DFT results

Ag₆InGa₁₂ [#166] by r²SCAN -> spectral width of the indefinite-permittivity range 0.00 eV, mean ε2 over 800–2500 nm (interband only, no Drude term) 98
double perovskite NaGdMgWO₆ by r²SCAN -> average volume per atom 12 Å³ per atom